DFT results

Compound  Symmetry  Case  Functional  Result  experiment
Zr2CS MAX phase  P63/mmc  -  DFT-r2SCAN  energy above hull 0.0 meV/atom; cohesive energy 7.04 eV/atom; states at Fermi level 0.17 per eV per atom; unenhanced Sommerfeld coefficient 1.64 mJ/(mol K²); density 6.06 g/cm³  density = 6.2 g/cm³ (theoretical density from lattice parameters)
Hf2MoSiC4  P3m1  P3m1 order with 40% unlike pairs  PBEsol+DMFT  electronic heat capacity coefficient γ 5.152 mJ/(mol K²)  -